Calculations on n-type carriers in B-type Dy2O3 with HSE06 yield a Seebeck coefficient (1e+18 cm⁻³ doping, 900 K) of -652 uV/K, a Seebeck coefficient (1e+19 cm⁻³ doping, 900 K) of -454 uV/K, a Seebeck coefficient (1e+20 cm⁻³ doping, 900 K) of -262 uV/K and a Seebeck coefficient (1e+21 cm⁻³ doping, 900 K) of -106 uV/K. Calculations on p-type carriers in CaTiO3 in Cmcm with r²SCAN with spin–orbit coupling yield a Seebeck coefficient (1e+18 cm⁻³ doping, 900 K) of 790 uV/K, a Seebeck coefficient (1e+19 cm⁻³ doping, 900 K) of 591 uV/K, a Seebeck coefficient (1e+20 cm⁻³ doping, 900 K) of 394 uV/K and a Seebeck coefficient (1e+21 cm⁻³ doping, 900 K) of 209 uV/K. With r²SCAN with spin–orbit coupling, we obtain for p-type carriers in Sn5TeS4 in C2/m (remark: The undoped crystal's own electrons and holes change the coefficient by 10 μV/K or more up to 10¹⁹ per cm³ at 300 K, up to 10¹⁹ at 600 K and up to 10²⁰ at 900 K, and the second set's often at heavier doping and lower temperature too. Those values hang on the gap, and on giving electrons and holes the same relaxation time. r2SCAN can close a real gap. HSE06 gives these bands no gap) a Seebeck coefficient (1e+19 cm⁻³ doping, 900 K) of 35 uV/K and a Seebeck coefficient (1e+20 cm⁻³ doping, 900 K) of 129 uV/K. With HSE06 with spin–orbit coupling, we obtain for p-type carriers in BiAl2S4 in P4/nnc a Seebeck coefficient (1e+18 cm⁻³ doping, 900 K) of 740 uV/K, a Seebeck coefficient (1e+19 cm⁻³ doping, 900 K) of 542 uV/K, a Seebeck coefficient (1e+20 cm⁻³ doping, 900 K) of 344 uV/K and a Seebeck coefficient (1e+21 cm⁻³ doping, 900 K) of 151 uV/K. Calculations on p-type carriers in RbErO2 in R-3m with r²SCAN with spin–orbit coupling yield a Seebeck coefficient (1e+18 cm⁻³ doping, 900 K) of 888 uV/K, a Seebeck coefficient (1e+19 cm⁻³ doping, 900 K) of 690 uV/K, a Seebeck coefficient (1e+20 cm⁻³ doping, 900 K) of 492 uV/K and a Seebeck coefficient (1e+21 cm⁻³ doping, 900 K) of 296 uV/K. Calculations on n-type carriers in BiCuMo2O8 in P1 with r²SCAN with spin–orbit coupling (remark: The undoped crystal's own electrons and holes change the coefficient by 10 μV/K or more up to 10¹⁸ per cm³ at 600 K and up to 10¹⁹ at 900 K, and the second set's often at heavier doping and lower temperature too. Those values hang on the gap, and on giving electrons and holes the same relaxation time. r2SCAN usually makes a gap too narrow. HSE06 gives these bands a gap of 1.65 eV) yield a Seebeck coefficient (1e+18 cm⁻³ doping, 900 K) of -382 uV/K, a Seebeck coefficient (1e+19 cm⁻³ doping, 900 K) of -501 uV/K, a Seebeck coefficient (1e+20 cm⁻³ doping, 900 K) of -393 uV/K and a Seebeck coefficient (1e+21 cm⁻³ doping, 900 K) of -198 uV/K. With HSE06 with spin–orbit coupling, we obtain for n-type carriers in Tl3TaS4 in I-43m a Seebeck coefficient (1e+18 cm⁻³ doping, 900 K) of -665 uV/K, a Seebeck coefficient (1e+19 cm⁻³ doping, 900 K) of -467 uV/K, a Seebeck coefficient (1e+20 cm⁻³ doping, 900 K) of -277 uV/K and a Seebeck coefficient (1e+21 cm⁻³ doping, 900 K) of -129 uV/K. Calculations on electrons in ScTiTaO6 in P42nm with r²SCAN with spin–orbit coupling yield a Seebeck coefficient (1e+18 cm⁻³ doping, 900 K) of -802 uV/K, a Seebeck coefficient (1e+19 cm⁻³ doping, 900 K) of -604 uV/K, a Seebeck coefficient (1e+20 cm⁻³ doping, 900 K) of -406 uV/K and a Seebeck coefficient (1e+21 cm⁻³ doping, 900 K) of -209 uV/K.